Simulation summary

[PET-MAD, harmonic, on a structure that the potential relaxed and DFT didn't] N4 Si1 Zr2 [Pmma]: ratio of the lowest phonon gap's upper edge to its lower (1 if there is no gap) by a learned potential = 1, zero-point energy by a learned potential = 80.5 meV per atom, vibrational entropy at 298 K by a learned potential = 105.0 J/(mol K)
[r2SCAN meta-GGA] Rh9 W2 Zn1 [P4/mmm]: energy above hull = 5 meV/atom, cohesive energy = 5.79 eV/atom, states at Fermi level = 0.67 per eV per atom, unenhanced Sommerfeld coefficient = 19.0 mJ/(mol K²), density = 13.46 g/cm³, formation energy with spin-orbit coupling = -0.256 eV/atom
[PBEsol+DMFT] P1 Rh1 Y1 [I41md]: electronic heat capacity coefficient γ = 3.276 mJ/(mol K²)
[r2SCAN meta-GGA] Li4 Np3 S8 Ti1 [R-3m]: energy above hull = 61 meV/atom, cohesive energy = 4.78 eV/atom, states at Fermi level = 0.10 per eV per atom, unenhanced Sommerfeld coefficient = 3.7 mJ/(mol K²), density = 5.33 g/cm³, formation energy with spin-orbit coupling = -1.765 eV/atom
[r2SCAN meta-GGA] AuIrS2 [P63/mmc]: vibrational entropy (50 K) = 17.2 J/(mol K), vibrational entropy (100 K) = 42.0 J/(mol K), vibrational entropy (200 K) = 84.4 J/(mol K), vibrational entropy (298 K) = 116.8 J/(mol K), vibrational entropy (600 K) = 181.6 J/(mol K), vibrational entropy (1000 K) = 231.2 J/(mol K)
[r2SCAN meta-GGA] Fe1 Hf4 Pd1 [P4/mcc]: energy above hull = 81 meV/atom, cohesive energy = 5.94 eV/atom, states at Fermi level = 1.03 per eV per atom, unenhanced Sommerfeld coefficient = 14.58 mJ/(mol K²), density = 12.82 g/cm³, formation energy with spin-orbit coupling = -0.245 eV/atom
[r2SCAN+rVV10] C12H16AuS8 [P1]: energy above hull = 115 meV/atom, cohesive energy = 4.31 eV/atom, states at Fermi level = 0.13 per eV per atom, unenhanced Sommerfeld coefficient = 11.1 mJ/(mol K²), density = 2.34 g/cm³, formation energy with spin-orbit coupling = -0.031 eV/atom
[r2SCAN meta-GGA] B1 F1 O3 Pb2 [P63/m]: isochoric heat capacity (50 K) = 47.6 J/(mol K), isochoric heat capacity (100 K) = 82.6 J/(mol K), isochoric heat capacity (200 K) = 114.8 J/(mol K), isochoric heat capacity (298 K) = 132.3 J/(mol K), isochoric heat capacity (600 K) = 157.5 J/(mol K), isochoric heat capacity (1000 K) = 167.3 J/(mol K)